First-principles data

Within r²SCAN, orthorhombic MoMn₂Al₂Si₄ [C222, orthorhombic] is found to have a net moment of 0.00 μB per atom. Within r²SCAN, rhombohedral Li₃W₃N₅ [R3m, rhombohedral] is found to have a net moment of 0.00 μB per atom. hexagonal BaHgO₂ [P6₃/mmc, hexagonal] was studied in HSEsol, where its net moment equals 0.00 μB per atom. monoclinic KAuI₃ [P2₁/c, monoclinic] was studied in GGA-PBE, where its net moment equals 0.00 μB per atom. Within r2SCAN+rVV10, monoclinic ZrTiS₆ [Pm, monoclinic] is found to have a net moment of 0.00 μB per atom. Within r2SCAN+rVV10, LaIBr2 [P21/m] is found to have a net moment of 0.00 μB per atom. Within r²SCAN, PaZrN2 [Pnma] is found to have a net moment of 0.00 μB per atom. hexagonal Lu₂IrAl₃ [P6₃/mmc, hexagonal] was studied in r²SCAN, where its net moment equals 0.00 μB per atom.